Simulation summary

DFT-PBEsol gives Lu substituting for Nb in beta-Nb2C [P-31m] (1 in 18) a ΔE_sub of 1.13 eV.
DFT-PBEsol predicts that Pt substituting for Rh (site 1 of 2) in MoRh2 [Pnma] (1 in 16) has a ΔE_sub of -0.18 eV.
DFT (r2SCAN) predicts that Sb_P (site 2 of 2) in CaP (calcium monophosphide) [P-62m] (site fraction 1/36) has a ΔE_sub of 0.81 eV.
vdW-DF2 predicts that Cd substituting for Ca in Ca2Ga2O5 [Ima2] (1 in 8) (remark: doubtful: it includes the strain energy of another functional's geometry) has a ΔE_sub of 4.80 eV.
DFT (r2SCAN) predicts that substitutional vanadium on the Cr site (next to 4 Cr and 4 Ti) in intermetallic TiCr2Mn [F-43m] (site fraction 1/16) has a ΔE_sub of -0.18 eV.
MACE-MPA-0 (machine-learned potential) predicts that S_O (site 2 of 2) in yttrium scandium oxide Y3ScO6 [R-3] (site fraction 1/24) has a ΔE_sub of 3.46 eV.
DFT (r2SCAN) predicts that Li_Zn (site 2 of 3) in intermetallic Ca2Pt3PdZn4 [P-4m2] (site fraction 1/16) has a ΔE_sub of 0.16 eV.
DFT (r2SCAN) predicts that Tl substituting for Ga in BaSr2Ga2Al3 [P63/mmc] (1 in 8) has a ΔE_sub of 0.28 eV.
DFT-PBEsol gives Ag substituting for Pd (site 2 of 2) in NaPd3Ge2 [Imma] (1 in 18) a ΔE_sub of 1.08 eV.
hybrid DFT (HSE06) predicts that Li substituting for Au in LaAuCuGa2 [Cmme] (1 in 6) (remark: doubtful: it includes the strain energy of another functional's geometry) has a ΔE_sub of 0.43 eV.
r²SCAN+D3(BJ)-ATM+SOC predicts that La substituting for W in W [Im-3m] (1 in 32) has a ΔE_sub of 4.61 eV.
DFT-PBEsol predicts that Sb_Sn (next to 4 Ge) in Sn2Ge9Si [Cm] (site fraction 1/4) (remark: doubtful: it relaxed to a cell whose proportions differ from the given one's by over 8%) has a ΔE_sub of 0.49 eV.